Calculations on Ca2LaMg9 (R-3m, rhombohedral) with r2SCAN yield an incompressibility of 35 GPa.

Calculations on Ir2ZnGa (P4/mmm, tetragonal) with r2SCAN yield an incompressibility of 243 GPa.